First-principles data

MoW₄ in R3̄m by PET-OMat-S (machine-learned potential) → unit cell volume (hexagonal axes) 241.4 Å³, number of formula units Z 3
ZnSrBa in F4̄3m by r²SCAN → unit cell volume 511.7 Å³, number of formula units Z 4, volume per atom 42.64 Å³